Simulation summary

Compound & Symmetry & Theory & Result \\
\hline
Hf3NbSe8 & R-3m, rhombohedral & r²SCAN+rVV10 & convex hull distance ΔE_hull 51 meV/atom; cohesive energy (E_coh) 5.40 eV/atom; density of states at the Fermi level 0.19 per eV per atom; bare linear specific-heat coefficient γb 5.4 mJ/(mol K²); density ρ 6.96 g/cm3; formation enthalpy with spin-orbit coupling -1.359 eV/atom \\
Sc4Co2Au & R-3m, rhombohedral & r2SCAN meta-GGA & convex hull distance ΔE_hull 156 meV/atom; cohesive energy (E_coh) 4.46 eV/atom; density of states at the Fermi level 0.50 per eV per atom; bare linear specific-heat coefficient γb 8.19 mJ/(mol K²); density ρ 6.42 g/cm3; formation enthalpy with spin-orbit coupling -0.335 eV/atom \\
Ni2Pd3Cu4 & C2/m, monoclinic & r2SCAN meta-GGA & convex hull distance ΔE_hull 80 meV/atom; cohesive energy (E_coh) 4.15 eV/atom; density of states at the Fermi level 0.59 per eV per atom; bare linear specific-heat coefficient γb 12.42 mJ/(mol K²); density ρ 10.16 g/cm3 \\
YNiIr2Al4 & R-3m & r2SCAN meta-GGA & convex hull distance ΔE_hull 98 meV/atom; cohesive energy (E_coh) 5.49 eV/atom; density of states at the Fermi level 0.49 per eV per atom; bare linear specific-heat coefficient γb 9.12 mJ/(mol K²); density ρ 8.26 g/cm3; formation enthalpy with spin-orbit coupling -0.805 eV/atom \\
Ni4CuZn & Cmmm & r2SCAN meta-GGA & convex hull distance ΔE_hull 35 meV/atom; cohesive energy (E_coh) 4.05 eV/atom; density of states at the Fermi level 1.24 per eV per atom; bare linear specific-heat coefficient γb 17.58 mJ/(mol K²); density ρ 9.14 g/cm3 \\
Zr3Co2Ru & Cmmm & r2SCAN meta-GGA & convex hull distance ΔE_hull 8 meV/atom; cohesive energy (E_coh) 5.91 eV/atom; density of states at the Fermi level 0.51 per eV per atom; bare linear specific-heat coefficient γb 7.14 mJ/(mol K²); density ρ 8.10 g/cm3 \\
V5W2Cr & I4/mmm, tetragonal & r2SCAN meta-GGA & convex hull distance ΔE_hull 39 meV/atom; cohesive energy (E_coh) 5.36 eV/atom; density of states at the Fermi level 1.02 per eV per atom; bare linear specific-heat coefficient γb 19.28 mJ/(mol K²); density ρ 10.22 g/cm3; formation enthalpy with spin-orbit coupling -0.003 eV/atom \\
Ba4Mg3Ag2 & C2/m, monoclinic & r2SCAN meta-GGA & convex hull distance ΔE_hull 41 meV/atom; cohesive energy (E_coh) 2.24 eV/atom; density of states at the Fermi level 0.76 per eV per atom; bare linear specific-heat coefficient γb 16.20 mJ/(mol K²); density ρ 4.08 g/cm3 \\
Mg16MnAl12 & Cm, monoclinic & r2SCAN meta-GGA & convex hull distance ΔE_hull 27 meV/atom; cohesive energy (E_coh) 2.56 eV/atom; density of states at the Fermi level 0.32 per eV per atom; bare linear specific-heat coefficient γb 21.8 mJ/(mol K²); density ρ 2.27 g/cm3 \\
Ba2Pd4In5 & Fmmm, orthorhombic & r2SCAN meta-GGA & convex hull distance ΔE_hull 75 meV/atom; cohesive energy (E_coh) 3.55 eV/atom; density of states at the Fermi level 0.49 per eV per atom; bare linear specific-heat coefficient γb 12.6 mJ/(mol K²); density ρ 7.61 g/cm3 \\
Ra3Am2MoO9 & P-3m1, trigonal & r2SCAN meta-GGA & convex hull distance ΔE_hull 14 meV/atom; cohesive energy (E_coh) 5.56 eV/atom; density of states at the Fermi level 0.31 per eV per atom; bare linear specific-heat coefficient γb 10.9 mJ/(mol K²); density ρ 9.41 g/cm3; formation enthalpy with spin-orbit coupling -2.913 eV/atom \\
Ti5NbC4 & C2/m & r2SCAN meta-GGA & convex hull distance ΔE_hull 75 meV/atom; cohesive energy (E_coh) 6.83 eV/atom; density of states at the Fermi level 0.58 per eV per atom; bare linear specific-heat coefficient γb 13.6 mJ/(mol K²); density ρ 5.13 g/cm3 \\
Sc2TiGa9 & P4/mmm, tetragonal & r2SCAN meta-GGA & convex hull distance ΔE_hull 20 meV/atom; cohesive energy (E_coh) 3.65 eV/atom; density of states at the Fermi level 0.40 per eV per atom; bare linear specific-heat coefficient γb 11.3 mJ/(mol K²); density ρ 6.46 g/cm3 \\
FePt6Cu5 & Immm, orthorhombic & r2SCAN meta-GGA & convex hull distance ΔE_hull 9 meV/atom; cohesive energy (E_coh) 5.07 eV/atom; density of states at the Fermi level 0.44 per eV per atom; bare linear specific-heat coefficient γb 12.6 mJ/(mol K²); density ρ 15.77 g/cm3; formation enthalpy with spin-orbit coupling -0.206 eV/atom \\
Mg3Ag3Al2 & Immm, orthorhombic & r2SCAN meta-GGA & convex hull distance ΔE_hull 65 meV/atom; cohesive energy (E_coh) 2.72 eV/atom; density of states at the Fermi level 0.27 per eV per atom; bare linear specific-heat coefficient γb 5.20 mJ/(mol K²); density ρ 5.28 g/cm3 \\
SrPdSn & P-62m, hexagonal & r2SCAN meta-GGA & convex hull distance ΔE_hull 57 meV/atom; cohesive energy (E_coh) 3.80 eV/atom; density of states at the Fermi level 0.44 per eV per atom; bare linear specific-heat coefficient γb 3.12 mJ/(mol K²); density ρ 7.06 g/cm3; formation enthalpy with spin-orbit coupling -0.747 eV/atom \\
MnPd5Sn3 & P63/mcm, hexagonal & r2SCAN meta-GGA & convex hull distance ΔE_hull 46 meV/atom; cohesive energy (E_coh) 4.20 eV/atom; density of states at the Fermi level 0.28 per eV per atom; bare linear specific-heat coefficient γb 5.94 mJ/(mol K²); density ρ 10.26 g/cm3; formation enthalpy with spin-orbit coupling -0.471 eV/atom \\
Hf2V2GeSi & P4mm, tetragonal & r2SCAN meta-GGA & convex hull distance ΔE_hull 0.0 meV/atom; cohesive energy (E_coh) 5.84 eV/atom; density of states at the Fermi level 0.37 per eV per atom; bare linear specific-heat coefficient γb 5.28 mJ/(mol K²); density ρ 9.61 g/cm3; formation enthalpy with spin-orbit coupling -0.742 eV/atom \\
V5Re4 & I4/mmm, tetragonal & r2SCAN meta-GGA & convex hull distance ΔE_hull 45 meV/atom; cohesive energy (E_coh) 6.33 eV/atom; density of states at the Fermi level 0.48 per eV per atom; bare linear specific-heat coefficient γb 10.17 mJ/(mol K²); density ρ 13.39 g/cm3; formation enthalpy with spin-orbit coupling -0.368 eV/atom \\
YMg9Au3 & C2/m, monoclinic & r2SCAN meta-GGA & convex hull distance ΔE_hull 85 meV/atom; cohesive energy (E_coh) 2.65 eV/atom; density of states at the Fermi level 0.47 per eV per atom; bare linear specific-heat coefficient γb 14.4 mJ/(mol K²); density ρ 5.58 g/cm3; formation enthalpy with spin-orbit coupling -0.368 eV/atom \\
Y2Ga2Se & R-3m, rhombohedral & r2SCAN meta-GGA & convex hull distance ΔE_hull 0.0 meV/atom; cohesive energy (E_coh) 4.63 eV/atom; density of states at the Fermi level 0.20 per eV per atom; bare linear specific-heat coefficient γb 2.35 mJ/(mol K²); density ρ 5.89 g/cm3 \\
CoPd5 & P-62m, hexagonal & r2SCAN meta-GGA & convex hull distance ΔE_hull 44 meV/atom; cohesive energy (E_coh) 4.18 eV/atom; density of states at the Fermi level 1.04 per eV per atom; bare linear specific-heat coefficient γb 14.76 mJ/(mol K²); density ρ 11.29 g/cm3 \\
Sc3Ni3In & Cmcm, orthorhombic & r2SCAN meta-GGA & convex hull distance ΔE_hull 70 meV/atom; cohesive energy (E_coh) 4.52 eV/atom; density of states at the Fermi level 0.61 per eV per atom; bare linear specific-heat coefficient γb 10.01 mJ/(mol K²); density ρ 5.94 g/cm3 \\
SrFeNb2N4 & Cmcm, orthorhombic & r2SCAN meta-GGA & convex hull distance ΔE_hull 53 meV/atom; cohesive energy (E_coh) 5.80 eV/atom; density of states at the Fermi level 0.22 per eV per atom; bare linear specific-heat coefficient γb 4.16 mJ/(mol K²); density ρ 6.74 g/cm3 \\